Computed values

formula	symmetry	functional	remark	result
SrAuSn$_{3}$	I4mm	DFT (PBEsol)	-	DOS within ~0.2 eV of E$_{F}$ 0.303 states/eV per atom
FeIrRhGe	F-43m	DFT-LDA	-	DOS within ~0.2 eV of E$_{F}$ 1.403 states/eV per atom; Fermi velocity averaged over the Fermi surface 1.784 10⁵ m/s; spin polarization around the Fermi energy -70.89 %; maximum local spin moment 2.901 Bohr magnetons
La$_{2}$Au$_{6}$In	Fm-3m	DFT-LDA	doubtful	DOS within ~0.2 eV of E$_{F}$ 0.547 states/eV per atom
SnSi4CGe4	I-4m2	WC	-	DOS within ~0.2 eV of E$_{F}$ 0.170 states/eV per atom